Calculated properties

crystal, space group, system, measured, theory, remark, result
Pd8In2Te, P4/mmm, -, -, r²SCAN, -, formation energy -0.47 eV per atom
Ba2TmAg5S6, C2/m, -, -, r²SCAN, 4f levels left out, energy above hull 0.0 meV/atom; density 6.04 g/cm³
SrTm2S4, Pnma, -, -, HSE, 4f levels left out, calculated least direct gap 2.73 eV; calculated band gap with spin-orbit coupling 2.71 eV
Fe2NiIr5, I4/mmm, -, -, r²SCAN, -, shear modulus 155 GPa; Young's modulus 395 GPa; Poisson ratio 0.27; density 17.6 g/cm³; hydrostatic bulk modulus 290 GPa; universal anisotropy index 0.46
Ca2YSe3, P-3m1, -, -, HISS, -, elastic constant C33 105.4 GPa; elastic constant C44 51.63 GPa; Poisson's ratio (Hill average) 0.227; longitudinal speed of sound in a polycrystal 5.118 km/s; transverse speed of sound in a polycrystal 3.040 km/s; elastic Debye temperature 342.6 K
Ruddlesden-Popper Sr4Fe3O10, -, -, -, r2SCAN+U, -, wavelength (dip in reflectance) 700 nm; reflectance (dip in reflectance) 17 %
Tl2MnUTe4, P2/m, -, -, HSE, -, calculated band gap 0.61 eV
double perovskite MgLa2GeO6, -, +3% uniaxial deformation along [11-20], -, GGA-PBEsol, -, calculated band gap 4.20 eV
Si7C, I-42m, -, -, r²SCAN, -, lattice constant a 5.177 Å; lattice constant c 10.25 Å; density 2.522 g/cm³; mean distance to the nearest neighbour 2.097 Å; shortest distance between two atoms 1.947 Å
PtF4, Fdd2, "O on F's site, site 16b at 0.12 0.09 0.26", -, DD-RSH-CAM, -, transition level above valence band (0/-1) 4.62 eV; transition level below conduction band (0/-1) 1.41 eV
Sn4P3, R-3m, -, -, r²SCAN, -, vibrational free energy (50 K) 26 meV/atom; vibrational free energy (100 K) 21 meV/atom; vibrational free energy (200 K) -1 meV/atom; vibrational free energy (298 K) -35 meV/atom; vibrational free energy (600 K) -182 meV/atom; vibrational free energy (1000 K) -437 meV/atom
CaY2Ni4In2, C2/m, -, -, r²SCAN, -, resistivity times mean free path along worst axis 26.2 ×10⁻¹⁶ Ω m²
(0 0 1) Ca2Y3O2N2H surface, I4/mmm, -, -, r2SCAN+rVV10, -, work function 2.63 eV
RbSb, P212121, structure relaxed with r2SCAN+rVV10, band gap 0.88 eV, DD-r2SCANH with spin-orbit coupling, -, calculated band gap 1.40 eV
BaPdInGe2, I4mm, -, -, r²SCAN, -, resistivity times mean free path along worst axis 21.1 ×10⁻¹⁶ Ω m²
Fe3Rh5Si2, P4/mbm, -, -, r²SCAN, -, density 8.87 g/cm³; energy above competing phases 207 meV/atom; cohesive energy 5.38 eV/atom; states at Fermi level 0.51 per eV per atom
Ta2TiMoSi4, Pmm2, +1% uniaxial deformation along [010], -, r2SCAN+SOC, -, "density of states within about 0.2 eV of the Fermi level 0.405 states/eV per atom; energy relative to the unstrained cell 0.994 meV/atom; uniaxial stress, positive in tension 2.045 GPa"
YSc2MgAu4, R-3m, -, -, r²SCAN, -, width of hyperbolic range 0.00 eV; mean interband ε2 from 800 to 2500 nm 50
colquiriite-type LiCaGaF6, -, -, -, HSE, -, calculated least direct gap 9.21 eV; calculated band gap with spin-orbit coupling 9.16 eV
Li5NI2, Immm, -, -, r²SCAN, -, energy above hull 0.0 meV/atom; cohesive energy 2.84 eV/atom; density 3.08 g/cm³; formation energy with spin-orbit coupling -0.933 eV/atom
(1 1 -1) MnRh4Sn6 surface, I-42m, -, -, r²SCAN, -, surface energy 1.27 J/m²
Tl3SCl, C2/m, -, -, rVV10, without LO-TO splitting, highest zone-center phonon 189 cm⁻¹
In4Al3Sb4As3, Imm2, -, -, HSE, -, calculated smallest direct gap 0.804 eV; hole mass (harmonic mean over directions) 0.138 m_e
P4/mbm V3B2(100) on P4/mmm TiAlN2(001) [rock salt (100)], -, -, -, r2SCAN+rVV10, -, work of separation 4.39 J/m²; shortest distance across 2.03 Å; contact potential 1.99 eV
ScAl3N4, I-42m, -, -, r²SCAN, -, shear modulus 90 GPa; Young's modulus 233 GPa
Pa2IBr8, C2/m, -, -, r2SCAN+rVV10, -, field gradient Vzz (I) 28.2 ×10²¹ V/m²; field gradient's asymmetry (I) 0.31; quadrupole coupling size (I) 469 MHz; highest NQR line (I) 138 MHz
Nb4O5, P42/nmc, -, -, r²SCAN, -, percent change of axes for 1 percent of volume (a) 0.34; percent change of axes for 1 percent of volume (c) 0.32
VSbO2, C2/m, -, -, r2SCAN+U, -, reflectance (450 nm) 60 %; reflectance (550 nm) 64 %; reflectance (633 nm) 64 %; reflectance (650 nm) 64 %
BaAu3Ge, P4/nmm, dilute substitutional B on the Ge site (BGe), -, r²SCAN, with a chemical potential of -0.31 eV for the replaced atom, heat of solution from its element 1.09 eV
CaPdF4, I4/mcm, -, -, r²SCAN, -, rms displacement along one axis at 298 K (Ca) 0.086 Å; rms displacement along one axis at 298 K (Pd) 0.078 Å; rms displacement along one axis at 298 K (F) 0.103 Å
Ti5Ta5Nb2, P-1, -, -, r²SCAN, -, field gradient Vzz (Nb) -2.62 ×10²¹ V/m²; field gradient's asymmetry (Nb) 0.93; quadrupole coupling size (Nb) 20.3 MHz; highest NQR line (Nb) 3.13 MHz
RbScGeBr6, P312, -, -, r2SCAN+rVV10 shifted to the HSE06 gap, -, onset of direct absorption at 1 per μm 3.82 eV; calculated onset above band gap 0.03 eV; onset of direct absorption at 10 per μm 3.82 eV; direct absorption at 589 nm 0.00 per μm; efficiency of an ideal solar cell 0.5 μm thick by direct absorption 0.2 %